Compound & Space group & Case & Functional & Remark & Result & expt. \\
\hline
Ba2MgMo4(P2O7)4 & P1 & - & r2SCAN+U shifted to the HSE06 gap & - & static refractive index n(0) 1.75; optical permittivity ε_opt 3.07; refractive index at 589 nm 1.78; Δn(λ → ∞) 0.035; birefringence at 589 nm 0.047; Abbe number V_d 30 & - \\
TaRu4 & I4/m & - & MACE-MPA-0 (machine-learned potential) & - & bulk modulus 264 GPa & - \\
La5IrGa2 & Pbam & - & r2SCAN & - & optical dielectric constant (real part, 633 nm) -4.0; imaginary part of the dielectric function at 633 nm 20 & - \\
CsVO2(SeO3) & P21 & - & r2SCAN & - & elastic constant C11 34.0 GPa; elastic constant C12 17.8 GPa; elastic constant C13 18.5 GPa; elastic constant C22 49.9 GPa; elastic constant C23 29.1 GPa; elastic constant C33 47.0 GPa & - \\
YScRu & P-62m & - & r2SCAN & - & total solar absorptance of an opaque surface 41 %; T_vis of a 10 nm film 16 %; spectral width of the hyperbolic regime 0.00 eV; average interband ε₂ between 800 and 2500 nm 45 & - \\
ZnSnS & I41md & - & r2SCAN+rVV10 & - & atomic volume 25.1 Å³/atom & - \\
C12H10Dy2O16 & P-1 & vacant O site, atomic position 2i: 0.02, 0.82, 0.51 & HSE06 & 4f levels left out & (0/2+) charge transition level above the VBM 2.17 eV; (0/2+) charge transition level below the CBM 2.54 eV & - \\
indium oxide & Pbca & (010)-oriented surface, outermost layer O, subsurface O and O, from the bulk band edges & HSE06 & - & surface ionization potential (IP) 7.98 eV & In2O3 (Ia-3): surface ionisation energy = 8.15 eV \\
MoTe3O9 & P31c & (10-11)-oriented surface & r2SCAN+rVV10 & - & surface formation energy 0.65 J/m² & - \\
C16H11N3O2 & P-1 & - & r2SCAN+rVV10 & - & Bader volume averaged over C sites 9.9 Å³; Bader volume averaged over H sites 6.1 Å³; Bader volume averaged over O sites 18.1 Å³; Bader volume averaged over N sites 13.6 Å³ & - \\
Sr2MnN3 & P-1 & 300 K & r2SCAN & - & a-axis lattice thermal conductivity 2.6 W/mK; b-direction phonon thermal conductivity k_ph 3.8 W/mK; LTC along the c-axis 4.0 W/mK & - \\
LiLa2TaO6 & P21/c & 300 K & r2SCAN & - & heat-carrier mean free path (median) 20 nm; median speed of heat-carrying phonons 2.4 km/s; τ_median of heat-conducting phonons 5.5 ps & - \\